First-principles data

## SrRu2GeN [Cmcm]
r2SCAN meta-GGA results
density of states at the Fermi level: 0.53 per eV per atom

## Ca6Sb2ON [Fm-3m]
r2SCAN meta-GGA results
density of states at the Fermi level: 0.22 per eV per atom

## HfZrAuN [Cmcm]
r2SCAN meta-GGA results
density of states at the Fermi level: 0.28 per eV per atom

## Sc5Co2As [I4/mcm]
r2SCAN meta-GGA results
density of states at the Fermi level: 0.82 per eV per atom

## Y5Ga2Al [I4/mcm]
r2SCAN meta-GGA results
density of states at the Fermi level: 0.66 per eV per atom

## Cu2SbTe2 [P63/mmc]
r2SCAN+rVV10 results
density of states at the Fermi level: 0.43 per eV per atom

## Ti6Pd5Sn [Cmmm]
r2SCAN meta-GGA results
density of states at the Fermi level: 0.86 per eV per atom

## Sc6SnS4 [Cmcm]
r2SCAN meta-GGA results
density of states at the Fermi level: 0.53 per eV per atom

## Ba2CaTe2 [P4/mbm]
r2SCAN+rVV10 results
density of states at the Fermi level: 0.14 per eV per atom

## TiCoRhSn [F-43m]
r2SCAN meta-GGA results
density of states at the Fermi level: 0.18 per eV per atom

## Li3Cd2PtO6 [C2/m]
r2SCAN meta-GGA results
density of states at the Fermi level: 0.35 per eV per atom

## NiPd6Pt [P4/mmm]
r2SCAN meta-GGA results
density of states at the Fermi level: 1.21 per eV per atom